{"compound": "H|Si2Ge2|Br at −1.5% strain with 20×10¹² holes per cm²", "method": "VASP (PBE, rigid bands)", "Stark-induced change in the band gap [meV]": -141, "CET [nm]": 1.79}